DFT results

Nd3IrO7 (space group Pm); HSE06 (remark: 4f moments left out); maximum absolute local magnetic moment on Ir (atomic-sphere integration): 0.87 Bohr magnetons; maximum absolute local magnetic moment on O (atomic-sphere integration): 0.24 Bohr magnetons
Co$_{8}$IrS$_{8}$ (space group Fm$\bar{3}$m); HSE06; maximum absolute local magnetic moment on Co (atomic-sphere integration): 1.98 Bohr magnetons; maximum absolute local magnetic moment on S (atomic-sphere integration): 0.11 Bohr magnetons
Cs3UF8 (space group P63mc); HSE06; maximum absolute local magnetic moment on U (atomic-sphere integration): 0.86 Bohr magnetons
K$_{4}$CuMg$_{3}$F$_{12}$ (space group Im$\bar{3}$m); HSE06; maximum absolute local magnetic moment on Cu (atomic-sphere integration): 0.85 Bohr magnetons
CaCuF$_{4}$ (space group Cmc2$_{1}$); HSE06; maximum absolute local magnetic moment on Cu (atomic-sphere integration): 0.82 Bohr magnetons
ZrBr$_{2}$ (space group P$\bar{1}$); HSE06; maximum absolute local magnetic moment on Zr (atomic-sphere integration): 0.24 Bohr magnetons
ordered Cs$_{1.5}$K$_{0.5}$O$_{3}$ (space group R$\bar{3}$c); HSE06; maximum absolute local magnetic moment on O (atomic-sphere integration): 0.23 Bohr magnetons
Zn$_{3}$Mn$_{6}$O$_{16}$ (space group P2$_{1}$); HSE06; maximum absolute local magnetic moment on Mn (atomic-sphere integration): 2.58 Bohr magnetons; maximum absolute local magnetic moment on O (atomic-sphere integration): 0.68 Bohr magnetons